{"formula": "tetragonal CuF6LiPd", "sg": "No. 102", "xc": "r2SCAN", "unit-cell volume (18 atoms) [Å³]": 205.9}
{"formula": "cubic Mg4O8SiSn", "sg": "No. 216", "xc": "r2SCAN", "unit-cell volume [Å³]": 581.2, "number of formula units Z": 4}
{"formula": "cubic potassium tantalum oxide", "xc": "HSE06", "unit-cell volume (5 atoms) [Å³]": 63.43}
{"formula": "tetragonal neodymium tetraboride", "sg": "No. 127", "xc": "vdW-DF3-opt2", "unit-cell volume [Å³]": 213.2, "number of atoms in the cell": 20, "volume per atom [Å³]": 10.66}
{"formula": "TiTa5NiPt", "sg": "Pmm2", "xc": "PBEsol", "unit-cell volume [Å³]": 129.7, "number of formula units Z": 1}
{"formula": "orthorhombic Cu2Te4TiTl2", "sg": "No. 21", "xc": "r²SCAN+rVV10", "unit-cell volume (18 atoms) [Å³]": 506.3}
{"formula": "orthorhombic CoNiSi3V", "sg": "No. 24", "xc": "PET-OMat-S (machine-learned potential)", "unit-cell volume (24 atoms) [Å³]": 317.9, "volume per atom [Å³]": 13.25}
{"formula": "orthorhombic AlBa2GaPb2Zn4", "sg": "No. 38", "xc": "r²SCAN+rVV10", "unit-cell volume [Å³]": 486.5, "number of formula units Z": 2}
{"formula": "orthorhombic N2NaNb", "sg": "No. 33", "xc": "r2SCAN", "unit-cell volume [Å³]": 248.2, "number of formula units Z": 4, "volume per atom [Å³]": 15.51}
{"formula": "monoclinic CH7N7O4", "sg": "No. 7", "xc": "rVV10", "remark": "doubtful: the cell isn't fully relaxed", "unit-cell volume (Z = 2) [Å³]": 343.9}
{"formula": "orthorhombic B3Nb2", "sg": "No. 44", "xc": "PET-OMat-S (machine-learned potential)", "unit-cell volume (10 atoms) [Å³]": 108.3, "volume per atom [Å³]": 10.83}
{"formula": "hexagonal Al4C4Si", "xc": "PBEsol", "unit-cell volume [Å³]": 202.6, "number of atoms in the cell": 18}
{"formula": "hexagonal CCa3N2S2", "sg": "No. 194", "xc": "r2SCAN", "unit-cell volume (Z = 2) [Å³]": 303.4, "volume per atom [Å³]": 18.96}
{"formula": "rock-salt HgO", "sg": "Fm-3m", "xc": "rMS-RPBEl", "unit-cell volume [Å³]": 118.8, "number of atoms in the cell": 8}
{"formula": "monoclinic S4Se2Sn2Zr", "sg": "No. 12", "xc": "r²SCAN+D3(BJ)", "unit-cell volume (18 atoms) [Å³]": 432.9}
{"formula": "orthorhombic Ba3GeO4", "sg": "No. 62", "xc": "r2SCAN", "unit-cell volume [Å³]": 632.0, "number of atoms in the cell": 32}